Calculated properties

With TASK, we obtain for a sheet of HfTiSnS6 (Cm) (3 layers) an electron effective mass of 0.59 m_e.